Y3C2Sb (P63/mmc)
functional: DFT-r2SCAN
energy above hull: 178 meV/atom
cohesive energy: 5.62 eV/atom
states at Fermi level: 0.54 per eV per atom
unenhanced Sommerfeld coefficient: 7.56 mJ/(mol K²)
density: 5.60 g/cm³
formation energy with spin-orbit coupling: -0.603 eV/atom

La₃Ir (Pnma)
functional: DFT-r2SCAN
energy above hull: 0.0 meV/atom
cohesive energy: 5.26 eV/atom
states at Fermi level: 0.98 per eV per atom
unenhanced Sommerfeld coefficient: 9.24 mJ/(mol K²)
density: 7.94 g/cm³
formation energy with spin-orbit coupling: -0.523 eV/atom

ScHfMo₄ (F4̄3m)
functional: DFT-r2SCAN
energy above hull: 11 meV/atom
cohesive energy: 5.56 eV/atom
states at Fermi level: 0.72 per eV per atom
unenhanced Sommerfeld coefficient: 10.14 mJ/(mol K²)
density: 9.35 g/cm³
formation energy with spin-orbit coupling: -0.072 eV/atom

PtAuTe4 (C2/m)
functional: r²SCAN+rVV10
energy above hull: 9 meV/atom
cohesive energy: 3.57 eV/atom
states at Fermi level: 0.36 per eV per atom
unenhanced Sommerfeld coefficient: 5.10 mJ/(mol K²)
density: 9.79 g/cm³
formation energy with spin-orbit coupling: -0.225 eV/atom

CaCu₆Al₆ (Immm)
functional: DFT-r2SCAN
energy above hull: 12 meV/atom
cohesive energy: 3.93 eV/atom
states at Fermi level: 0.28 per eV per atom
unenhanced Sommerfeld coefficient: 8.5 mJ/(mol K²)
density: 5.19 g/cm³

Ni₃Mn₂Sb(PO₄)₆ (P1)
functional: r²SCAN+U
energy above hull: 118 meV/atom
states at Fermi level: 0.05 per eV per atom
unenhanced Sommerfeld coefficient: 4.0 mJ/(mol K²)
density: 3.77 g/cm³
formation energy with spin-orbit coupling: -2.020 eV/atom

Hf3Co2 (Immm)
functional: DFT-r2SCAN
energy above hull: 171 meV/atom
cohesive energy: 5.87 eV/atom
states at Fermi level: 0.96 per eV per atom
unenhanced Sommerfeld coefficient: 11.30 mJ/(mol K²)
density: 12.78 g/cm³
formation energy with spin-orbit coupling: -0.170 eV/atom

La2Au2SnSi (P3m1)
functional: DFT-r2SCAN
energy above hull: 45 meV/atom
cohesive energy: 4.68 eV/atom
states at Fermi level: 0.34 per eV per atom
unenhanced Sommerfeld coefficient: 4.74 mJ/(mol K²)
density: 9.00 g/cm³
formation energy with spin-orbit coupling: -0.924 eV/atom

ordered Ba₀.₅Ca₀.₅AuAl (P3̄m1)
functional: DFT-r2SCAN
energy above hull: 87 meV/atom
cohesive energy: 3.66 eV/atom
states at Fermi level: 0.66 per eV per atom
unenhanced Sommerfeld coefficient: 4.68 mJ/(mol K²)
density: 6.85 g/cm³
formation energy with spin-orbit coupling: -0.661 eV/atom

Co₃Ni₃Ir (P6₃/m)
functional: DFT-r2SCAN
energy above hull: 30 meV/atom
cohesive energy: 5.03 eV/atom
states at Fermi level: 0.87 per eV per atom
unenhanced Sommerfeld coefficient: 14.35 mJ/(mol K²)
density: 11.44 g/cm³
formation energy with spin-orbit coupling: 0.007 eV/atom

Ba₂Cu₃Si₅ (Ibam)
functional: DFT-r2SCAN
energy above hull: 81 meV/atom
cohesive energy: 4.17 eV/atom
states at Fermi level: 0.20 per eV per atom
unenhanced Sommerfeld coefficient: 4.8 mJ/(mol K²)
density: 5.29 g/cm³

LaCu₄Zn₈ (I4/mmm)
functional: DFT-r2SCAN
energy above hull: 47 meV/atom
cohesive energy: 2.61 eV/atom
states at Fermi level: 0.43 per eV per atom
unenhanced Sommerfeld coefficient: 13.3 mJ/(mol K²)
density: 7.90 g/cm³